| crystal | space group | theory | result |
|---|---|---|---|
| K3NiO2 | P42/mnm | r²SCAN | me* in the ab plane 5.2 mₑ; electron effective mass along c 13 mₑ |
| SrAg(SeO3)2 | #15 | r²SCAN | electron effective mass along the b axis 3.9 mₑ |
| KCeSe4 | #125 | r²SCAN+rVV10 | me* in the ab plane 0.74 mₑ; electron effective mass along c 16 mₑ |
| Na2Ti3O7 | P21/m | r²SCAN | electron effective mass along the b axis 1.3 mₑ; electron effective mass along c 35 mₑ |